First-principles data

MgPdPt2 (space group P4/mmm) by r2SCAN meta-GGA → shortest Mg–Pd distance 2.77 Å, NN Pt–Pt separation 2.77 Å
HfGeO4 (space group I41/amd), on the lattice of HfSiO4 by B1WC → computed energy gap 6.66 eV
Ta3Mo2B2 (space group Cmmm) by r2SCAN meta-GGA → atomic volume 13.5 Å3/atom
PtAu2Zn8 (space group C2/m) by r2SCAN meta-GGA → N(E_F) 0.28 per eV per atom
wurtzite AlN (space group P63mc), C_N–C_N by HSE06 hybrid DFT (remark: C_N–C_N(+4) may not be converged; C_N–C_N(+3) may not be converged) → (+4/+3) level relative to the valence band maximum 0.87 eV, (+4/+3) level's depth below the conduction band minimum 4.73 eV
MnCo6In5 (space group Cmmm) by r2SCAN meta-GGA → atomic volume 14.8 Å3/atom
BaCaZnBi2 (space group Cmc21) by PET-OMat-S (machine-learned potential) → atomic volume 34.1 Å3/atom
ZrRhPdPt (space group Pmmm) by r2SCAN meta-GGA → interband ε_2 averaged over 800–2500 nm 20
VMo5Ge2 (space group P-4m2) by r2SCAN+SOC → density of states N(E) averaged over approximately E_F ± 0.2 eV 0.512 states/eV per atom
Y3Sb2Se (space group P-3m1) by HSE06 hybrid DFT (remark: doubtful: it includes the strain energy of another functional's geometry) → formation energy -1.61 eV atom⁻¹
InAlPSb (space group P3m1), (11-20) surface, 10.6 Å film by mBEEF (remark: doubtful: it includes the strain energy of another functional's geometry) → surface energy γ 0.39 J/m2
Y2Ru2Ge2C (space group C2/m) by r2SCAN meta-GGA → V_zz(Y) 2.45 ×10²¹ V/m², EFG asymmetry (Y) 0.20, V_zz(Ru) 2.31 ×10²¹ V/m², EFG asymmetry (Ru) 0.43, abs(C_Q) for Ru 25.7 MHz, maximum ruthenium nuclear quadrupole resonance (NQR) frequency 7.45 MHz
FeHf gate on amorphous hafnium oxide by r2SCAN with HSE06 band edges (remark: a learned potential made the glass; doubtful) → Schottky barrier to the valence band 4.236 eV
EuNi2Si2N (space group I4/mmm) by r2SCAN meta-GGA → Fermi-level DOS projected onto Eu 5d orbitals (per eV per Eu atom) 0.29, Fermi-level DOS projected onto Eu 4f orbitals (per eV per Eu atom) 0.45, Fermi-level DOS projected onto Ni 3d orbitals (per eV per Ni atom) 0.38, Fermi-level DOS projected onto Si 3p orbitals (per eV per Si atom) 0.22, Fermi-level DOS projected onto N 2p orbitals (per eV per N atom) 0.087
CoNb2O6 (space group P42/mnm) by LDA+U → maximum local spin moment 2.650 μB
LaGaH4F2 (space group I4/mmm), at the lattice parameters of LuGaH4F2 by r2SCAN meta-GGA → computed energy gap 1.41 eV
Fe2VSe4 (20-1) (space group C2/m), Se termination above Se and Fe by r2SCAN meta-GGA → E_vac − E_F 5.14 eV
Ag2GeTe2S (space group Cmc21), Te on S's site by r2SCAN+rVV10 with HSE06 band edges (remark: Its formation energy is below zero at every Fermi level, so either the crystal takes up this defect in bulk, or a competing phase that would limit it isn't listed) → (0/-1) level relative to the valence band maximum 0.63 eV, (0/-1) level's depth below the conduction band minimum 0.05 eV
double perovskite Sr2CaOsO6 by r2SCAN meta-GGA → atomic volume 13.7 Å3/atom
α-CrF4 by r2SCAN+U+rVV10 → dE_g/dP -9.1 meV/GPa, computed volume deformation potential of the band gap a_V 0.20 eV, computed direct-gap volume deformation potential a_V 0.22 eV, normalized volume derivative of the magnetic moment, (V/M)(dM/dV) 0.03, B 22.4 GPa
PmMg2Cu4Ge4 (space group I4/mmm) by r2SCAN meta-GGA (remark: 4f moments left out) → magnetic moment 0.00 μ_B/atom
MnNi8Pt2Pd (space group Amm2) by r2SCAN meta-GGA → computed energy gap 0.00 eV
Mg2ZnSeS2 (space group Cmc21), v_Se by r2SCAN with HSE06 band edges → number of unpaired electrons in the +2 charge state 0.00, number of unpaired electrons in the 0 charge state 0.00, number of unpaired electrons in the -1 charge state 1, number of unpaired electrons in the -2 charge state 0.00
KZnSH (space group R-3m) by HSE06 hybrid DFT → average electron effective mass 0.27 m_e